Calculated properties

r2SCAN with spin–orbit coupling predicts that YAuGe (space group P63mc) (remark: The undoped crystal's own electrons and holes change the coefficient by 10 μV/K or more up to 10²⁰ per cm³ at 300 K, up to 10²⁰ at 600 K and up to 10²⁰ at 900 K, and the second set's often at heavier doping and lower temperature too. Those values, of which some even have their sign reversed, hang on the overlap, and on giving electrons and holes the same relaxation time. r2SCAN can close a real gap. HSE06 gives these bands no gap) has an intrinsic S_aa(300 K) of -25 μV/K, an intrinsic S_aa(600 K) of -10 μV/K, an intrinsic S_aa(900 K) of 3 μV/K, a Seebeck coefficient along c at zero doping and T = 300 K of -44 μV/K, a Seebeck coefficient along c at zero doping and T = 600 K of -48 μV/K and a Seebeck coefficient along c at zero doping and T = 900 K of -38 μV/K.

r2SCAN with spin–orbit coupling gives BiSe2 (bismuth diselenide) (space group C2/m) (remark: The undoped crystal's own electrons and holes change the coefficient by 10 μV/K or more up to 10¹⁸ per cm³ at 600 K and up to 10¹⁹ at 900 K, and the second set's often at heavier doping and lower temperature too. Those values hang on the gap, and on giving electrons and holes the same relaxation time. r2SCAN usually makes a gap too narrow. HSE06 gives these bands a gap of 0.70 eV) a Seebeck coefficient S of the undoped material at 300 K of -100 μV/K, a Seebeck coefficient S of the undoped material at 600 K of -8 μV/K and a Seebeck coefficient S of the undoped material at 900 K of 24 μV/K.

HSE06 with spin–orbit coupling predicts that LiBiPd2O4 (space group P4/nmm) has an intrinsic S_aa(900 K) of -474 μV/K and a Seebeck coefficient along c at zero doping and T = 900 K of -130 μV/K.

HSE06 with spin–orbit coupling predicts that δ′-NbN (space group P63/mmc) has an intrinsic S_aa(300 K) of 4 μV/K, an intrinsic S_aa(600 K) of 8 μV/K, an intrinsic S_aa(900 K) of 11 μV/K, a Seebeck coefficient along c at zero doping and T = 300 K of 11 μV/K, a Seebeck coefficient along c at zero doping and T = 600 K of 22 μV/K and a Seebeck coefficient along c at zero doping and T = 900 K of 33 μV/K.

r2SCAN with spin–orbit coupling predicts that Nb2Be17 (space group R-3m) (remark: The undoped crystal's own electrons and holes change the coefficient by 10 μV/K or more up to 10²¹ per cm³ at 300 K, up to 10²¹ at 600 K and up to 10²¹ at 900 K, and the second set's often at heavier doping and lower temperature too. Those values hang on the overlap, and on giving electrons and holes the same relaxation time) has a Seebeck coefficient S of the undoped material at 300 K of 4 μV/K, a Seebeck coefficient S of the undoped material at 600 K of 8 μV/K and a Seebeck coefficient S of the undoped material at 900 K of 11 μV/K.

r2SCAN with spin–orbit coupling predicts that CaY2Te4 (space group P2/m) (remark: The undoped crystal's own electrons and holes change the coefficient by 10 μV/K or more up to 10¹⁹ per cm³ at 900 K, and the second set's often at heavier doping and lower temperature too. Those values hang on the gap, and on giving electrons and holes the same relaxation time. r2SCAN usually makes a gap too narrow. HSE06 gives these bands a gap of 0.90 eV) has a thermoelectric power of the undoped crystal along its least conducting principal axis at 300 K of 610 μV/K, a thermoelectric power of the undoped crystal along its least conducting principal axis at 600 K of 268 μV/K and a thermoelectric power of the undoped crystal along its least conducting principal axis at 900 K of 102 μV/K.

r2SCAN with spin–orbit coupling predicts that Y2Ru3Ge5 (space group Ibam) (remark: The undoped crystal's own electrons and holes change the coefficient by 10 μV/K or more up to 10²⁰ per cm³ at 300 K, up to 10²¹ at 600 K and up to 10²¹ at 900 K, and the second set's often at heavier doping and lower temperature too. Those values hang on the overlap, and on giving electrons and holes the same relaxation time. HSE06 gives these bands no gap) has a Seebeck coefficient along c at zero doping and T = 300 K of 10 μV/K, a Seebeck coefficient along c at zero doping and T = 600 K of 10 μV/K and a Seebeck coefficient along c at zero doping and T = 900 K of 7 μV/K.

r2SCAN with spin–orbit coupling gives zinc-blende cadmium selenide (space group F-43m) (remark: The undoped crystal's own electrons and holes change the coefficient by 10 μV/K or more up to 10¹⁸ per cm³ at 900 K, and the second set's often at heavier doping and lower temperature too. Those values hang on the gap, and on giving electrons and holes the same relaxation time. r2SCAN usually makes a gap too narrow. HSE06 gives these bands a gap of 1.39 eV) a Seebeck coefficient S of the undoped material at 600 K of -606 μV/K and a Seebeck coefficient S of the undoped material at 900 K of -397 μV/K.